Calculated properties

[r2SCAN+rVV10] LiPbPuBr6 (space group P-31c): E_above_hull = 37 meV per atom, cohesive energy = 3.49 eV per atom, mass density = 5.44 g/cm³, formation energy with SOC = -1.515 eV per atom
[PET-MAD-S 1.6 (machine-learned potential)] SrAgF4 (space group I4/mcm) (remark: without LO-TO splitting): ω_max(Γ) = 429 cm⁻¹
[r2SCAN meta-GGA] Sr2CeTcO6 (space group P21/c): E_above_hull = 34 meV per atom, cohesive energy = 6.00 eV per atom, mass density = 5.95 g/cm³
[r2SCAN+U] NiAu2GaO6 (space group C2/c): zz component of the Ni electric-field-gradient tensor in its principal axis system = 3.40 ×10²¹ V/m², Ni quadrupolar coupling magnitude = 13.3 MHz, frequency of the uppermost Ni NQR line = 6.75 MHz, zz component of the Ga electric-field-gradient tensor in its principal axis system = 7.88 ×10²¹ V/m², Ga quadrupolar asymmetry parameter ηQ = 0.56
[HSE06+SOC] Zn2GeSiAs4 (space group I-4), holes in the valence band: 300 K Seebeck coefficient when doped to 1e+18 carriers per cubic centimeter = 418 μV K⁻¹, 300 K Seebeck coefficient when doped to 1e+19 carriers per cubic centimeter = 239 μV K⁻¹, 300 K Seebeck coefficient when doped to 1e+20 carriers per cubic centimeter = 104 μV K⁻¹, 300 K Seebeck coefficient when doped to 1e+21 carriers per cubic centimeter = 39 μV K⁻¹
[r2SCAN+U] Ti(SO3)2 (space group P21/c): E_f = -1.91 eV per atom
[r2SCAN meta-GGA] Nb4CoP (space group P4/mcc): real permittivity ε′ at 633 nm = 6.1, imaginary part of the relative permittivity at 633 nm = 35
[PET-OMAD-S (machine-learned potential)] CsRbV2N4 (space group F-43m), uniaxial [110] strain of -1% (remark: without LO-TO splitting): ω_max(Γ) = 1063 cm⁻¹
[r2SCAN+rVV10 with HSE06 band edges] AgInGeTe4 (space group I-4), Sr atom occupying an Ag lattice site, defect formation energy minimized over growth conditions (remark: further charges may be stable): formation energy with the Fermi level at midgap = 1.75 eV
[BEEF-vdW] AlTiNbO6 (space group Cc): theoretical largest gap near EF = 3.204 eV, theoretical E_LUMO − E_HOMO = 3.204 eV
[r2SCAN meta-GGA] Y2Ni3PtSi4 (space group P-4m2): worst-axis resistivity scaling figure of merit ρ0 × λ = 20.0 ×10⁻¹⁶ Ω m², transport spin polarization = 13 %
[r2SCAN meta-GGA] Fe8Ge (space group I4/mmm): mass density = 7.92 g/cm³, formation energy with respect to competing phases = 87 meV per atom, cohesive energy = 4.54 eV per atom, density of states at the Fermi energy = 0.69 per eV per atom
[r2SCAN meta-GGA] Mn5Co6Al (space group Cmmm) (remark: metallic, and in good metals electrons carry most of the heat): Pugh's ratio B/G = 1.62, longitudinal wave velocity = 6.84 km s⁻¹, shear wave velocity = 3.98 km s⁻¹, Debye velocity = 4.41 km s⁻¹, Debye temp. = 583 K, minimum lattice thermal conductivity κ_min = 1.6 W m⁻¹ K⁻¹
[r2SCAN+rVV10] C3H7NO5 (space group P21/c): electron effective mass along [010] = 2.2 m0, effective electron mass at 2° to the ab-plane normal = 5.0 m0, electron m* at 2° relative to the a axis = 8.0 m0
[r2SCAN meta-GGA] Ca2InSi2 (space group Cmmm): In quadrupolar coupling magnitude = 90.1 MHz, frequency of the uppermost In NQR line = 14.7 MHz, zz component of the Si electric-field-gradient tensor in its principal axis system = -2.58 ×10²¹ V/m², Si quadrupolar asymmetry parameter ηQ = 0.58
[r2SCAN+rVV10 shifted to the HSE06 gap] Rb2LaCeS4 (space group P2/m): n(589 nm, E ⊥ ab) = 1.97, refractive index nb at 589 nm = 2.07, refractive index n along [100] at λ = 589 nm = 2.07
[GFN1-xTB (tight binding)] Ga4BiAs3 (space group P-43m): volume = 27.3 Å^3/atom
[DFT-LDA] Ti4AlSnC2 (space group P-6m2): density of states within about 0.2 eV of the Fermi energy = 0.347 states/eV per atom
[r2SCAN+rVV10] C10H14ClNO3 (space group P21): N 2p orbital occupancy per atom = 3.9, occupied N 2p band center relative to the valence band maximum = -8.49 eV, Cl 3p orbital occupancy per atom = 5.7, occupied Cl 3p band center relative to the valence band maximum = -1.83 eV
[r2SCAN+rVV10] MnZrTe4 (space group P2/m): absolute local spin moment on Mn including SOC = 3.76 μB, total spin magnetization with SOC = 3.30 μB per formula unit
[r2SCAN+rVV10 with HSE06 band edges] Cd2Ge2As3P (space group C2), Ge on the Cd site (remark: further charges may be stable): number of unpaired spins in charge state +2 = 0.00, number of unpaired spins in charge state +1 = 1, number of unpaired spins in charge state 0 = 0.00
[r2SCAN meta-GGA] MnFe2Co3 (space group P4/mmm): wavelength at the reflectance minimum = 460 nm, dip reflectance = 52 %
[r2SCAN+rVV10] tetragonal TiAl (101) deposited on orthorhombic KAuO2 (011): d_min (film–substrate) = 1.67 Å, dipole-induced potential shift at the interface = -0.269 eV
[r2SCAN meta-GGA] Ca7Sn3O2 (space group Cmmm): interband part of Im ε(ω) at a photon energy of 3 eV = 6.7, interband part of Im ε(ω) at a photon energy of 5 eV = 5.6